DFT results

| formula | symmetry | functional | calculated energy gap [eV] |
|---|---|---|---|
| LaLu5Nb2O14 | C2/m | r2SCAN | 3.2 |